Calculated properties

1. Co1 Cu1 F6 Rh1 (Pc, No. 7): r²SCAN+U spin polarisation at Fermi level -100 %
2. Ba2GeTe4 (Ama2): r²SCAN+rVV10 elastic constant (C11) 38.5 GPa, elastic constant (C12) 11.0 GPa, elastic constant (C13) 22.4 GPa, elastic constant (C22) 32.1 GPa, elastic constant (C23) 15.1 GPa, elastic constant (C33) 48.1 GPa
3. Ir1 Li3 Mg2 O6 (C2/m, No. 12): HSE06 hybrid DFT calculated least direct gap 1.60 eV
4. amorphous Si₀.₇₉Ba₀.₂₁O₀.₄₈₈N₀.₈₆₈: r2SCAN meta-GGA (remark: a learned potential made the glass) static dielectric constant 10.3
5. amorphous Ge₂₀In₈Se₇₂: r²SCAN+rVV10 (remark: a learned potential made the glass) harmonic heat capacity (100 K) 0.213 J/(g K), harmonic heat capacity (150 K) 0.255 J/(g K), harmonic heat capacity (200 K) 0.275 J/(g K), harmonic heat capacity (250 K) 0.286 J/(g K), harmonic heat capacity (300 K) 0.293 J/(g K), harmonic heat capacity (400 K) 0.300 J/(g K)
6. Ac2 Mg1 O6 Sn1 (P2₁/c, No. 14): r2SCAN meta-GGA field gradient Vzz (Sn) 0.86 ×10²¹ V/m², field gradient's asymmetry (Sn) 0.95
7. La2 Mg1 O6 Si1 (R-3, No. 148): TM hole mass (harmonic mean over directions) 1.739 m_e
8. Ag2 Ge3 Te4 (C2/m, No. 12): r²SCAN+rVV10 elastic constant (C11) 67.2 GPa, elastic constant (C12) 39.0 GPa, elastic constant (C13) 24.0 GPa, elastic constant (C22) 87.2 GPa, elastic constant (C23) 21.0 GPa, elastic constant (C33) 42.7 GPa
9. Mn4 Sc1 Zr1 (F-43m, No. 216): r2SCAN meta-GGA plasma frequency 2.87 eV, rms Fermi velocity 2.73 ×10⁵ m/s, resistivity times mean free path 17.3 ×10⁻¹⁶ Ω m²
10. F6 Sr2 Zn1 (P2₁/c, No. 14): HSE06 hybrid DFT calculated least direct gap 7.78 eV, calculated band gap with spin-orbit coupling 7.77 eV
11. Co3PdNi4 (Pmm2), Mn substituting for Co (next to 6 Co, 2 Ni and 4 Pd), 1 in 12: r2SCAN meta-GGA substitution energy -0.5 eV
12. O5 Sn2 Zn1 (Cmcm, No. 63): r2SCAN meta-GGA volume 13 Å³/atom
13. Hf3 Pd2 Zr1 (P4mm, No. 99): rev-vdW-DF2 density of states within about 0.2 eV of the Fermi level 0.696 states/eV per atom
14. P12 Ru19 Tb5 (P-62m, No. 189), Ru-99 Mossbauer data: r2SCAN meta-GGA mean isomer shift against Ru metal -0.39 mm/s
15. K3AmSb2O6 (P-3m1): r2SCAN meta-GGA energy above hull 0.0 meV/atom, cohesive energy 4.27 eV/atom, density 4.96 g/cm³, formation energy with spin-orbit coupling -2.029 eV/atom
16. B2 Mo1 O8 W1 (P-4, No. 81), (1,1) superlattice: r2SCAN meta-GGA density 4.084 g/cm³, mean distance to the nearest neighbour 1.527 Å, lattice constant a 4.807 Å, lattice constant c 7.555 Å, mean distance from W to its 4 nearest neighbours 1.799 Å, mean distance from Mo to its 4 nearest neighbours 1.887 Å
17. Fe5 Pt3 (C2/m, No. 12): r2SCAN meta-GGA states at Fermi level with spin-orbit coupling 0.74 per eV per atom, cohesive energy with spin-orbit coupling 5.03 eV/atom
18. Cs2Au2SnS4 (Fddd): r²SCAN+rVV10 highest phonon frequency 349 cm-1, highest longitudinal phonon frequency at gamma 349 cm-1, mean phonon frequency 152 cm-1, Debye temperature of the mean phonon frequency 291 K, widest phonon gap 129 cm-1, zero point energy 28.2 meV/atom
19. Mo (110)/single-layer arsenene contact: r²SCAN+rVV10 unrelaxed work of separation 1.96 J/m², spacing 2.38 Å, work function of the contact 4.74 eV, change of vacuum level on adding the sheet -0.212 eV
20. C8 Ge3 Si5 (P3m1, No. 156): r²SCAN+rVV10 density of states within about 0.4 eV of the Fermi level 0.197 states/eV per atom
21. Ir1 Mn1 Ru1 Ti1 (P-43m, No. 215): PET-OMat-S (machine-learned potential) volume 14 Å³/atom
22. O6 Se1 Sr3 (R-3, No. 148): r2SCAN meta-GGA bulk modulus 116 GPa
23. GaSb₀.₆₂₅As₀.₃₇₅/GaSb₀.₇₅P₀.₂₅ interface, (110) orientation, at the in-plane lattice constant of InP: HSE06 + SOC electron barrier from the first layer into the second 0.234 eV, hole barrier from the first layer into the second -0.018 eV, calculated first layer's gap 0.645 eV, calculated second layer's gap 0.861 eV
24. O9 Sb2 Sr3 Zn1 (P-3m1, No. 164), n-type conduction: HSE06 + SOC Seebeck coefficient at 900 K (doping 1e+18 per cm³) -458 μV/K, Seebeck coefficient at 900 K (doping 1e+19 per cm³) -264 μV/K, Seebeck coefficient at 900 K (doping 1e+20 per cm³) -101 μV/K
25. In1 Mo1 O4 Zn1 (Imma, No. 74): r²SCAN+U electron density of states mass 0.31 m_e, effective density of conduction states at 300 K 4.4e+18 per cm³, distance to the next conduction band of its spin 1.85 eV, hole mass 5.3 m_e, hole density of states mass 7.4 m_e, effective density of valence states at 300 K 5e+20 per cm³
26. Cr3 Mo1 Na3 O8 (C2/m, No. 12): r²SCAN+U shifted to the HSE06 gap refractive index at long wavelengths 2.09, electronic permittivity 4.36, refractive index at 589 nm 2.19, birefringence at long wavelengths 0.252, birefringence at 589 nm 0.318, onset of direct absorption at 1 per μm 2.48 eV
27. Im-3m Nb(100) on Pna21 ZnGeN2(010): r²SCAN+rVV10 shortest distance across 2.00 Å, interface dipole -1.00 eV
28. Hf2 Rh4 Si4 Zr1 (Immm, No. 71): r2SCAN meta-GGA reflectance (450 nm) 50 %, reflectance (550 nm) 50 %, reflectance (633 nm) 51 %, reflectance (650 nm) 51 %
29. Rb2CdCl4 (I4/mmm), interstitial Rb, in the growth that favours it most: r²SCAN+rVV10 with HSE06 band edges (remark: further charges may be stable) formation energy with Fermi level in mid gap 0.05 eV
30. Hf1 Mg1 Ti1 (Cmcm, No. 63): r2SCAN meta-GGA mean Bader basin volume (Mg) 10.2 Å³, mean Bader basin volume (Hf) 34.1 Å³, mean Bader basin volume (Ti) 17.5 Å³
31. Cs4Cr2S5 (P-1): r²SCAN+rVV10 volume 32 Å³/atom
32. Ca1 Ge1 Ir1 O6 (P-31c, No. 163): r2SCAN meta-GGA quadrupole coupling size (Ge) 8.64 MHz, highest NQR line (Ge) 1.44 MHz, field gradient Vzz (O) 6.78 ×10²¹ V/m², field gradient's asymmetry (O) 0.64, quadrupole coupling size (O) 4.20 MHz, highest NQR line (O) 1.18 MHz